Y4AsTe2Se (#10) by r²SCAN+rVV10 -> heat of formation -1.8 eV per atom
alpha-Na2B4O7 by LAK -> lattice constant a 6.498 Å, b 8.576 Å, lattice constant c 10.402 Å, unit-cell parameter α 93.28 degrees, angle between the a and c axes 94.82 degrees, interaxial angle gamma 90.50 degrees
Cu2ZnSnS4 (#39) by PET-MAD-S 1.6 (machine-learned potential) -> energy relative to the I-4 ordering 85.29 meV atom⁻¹
MgHgCd2Se4 (#121), Hg vacancy defect (Vac_Hg), in the growth limit that most favours this defect by r²SCAN+rVV10 with HSE06 band edges -> energy of defect formation with the Fermi level at the gap centre 1.90 eV
BaCdIn3 (I-4m2), +2% uniaxial strain along [100] by GGA-PBEsol -> lowest Γ-point phonon frequency excluding acoustic modes (imaginary reported as negative) 23.87 cm-1
Y6Cu2Ag (#71) by r²SCAN -> ε′(633 nm) -6.4, imaginary permittivity ε″ at 633 nm 16
Nb5Si3 (I4/mcm), (213) surface by r²SCAN -> surface energy 2.4 J m-2
WMoS4 (#187) by r²SCAN+rVV10 -> W 5d orbital occupancy per atom 4.9, Mo 4d orbital occupancy per atom 5.1, barycentre of the filled part of the Mo 4d band referenced to the valence band edge E_v -3.78 eV, S 3p orbital occupancy per atom 4.3, barycentre of the filled part of the S 3p band referenced to the valence band edge E_v -4.09 eV